Calculations on δ3-MoN (partner: Mg(0001), face: (1 0 1)) with a learned potential, on a structure that it relaxed and DFT didn't yield a work of adhesion to Mg(0001) from a machine-learning potential (structure relaxed with the potential, not with DFT) of 2.42 J m-2 and a wetting ratio Wad/2γ with Mg(0001) (ML potential at its own optimized geometry, not DFT-optimized) of 1.88.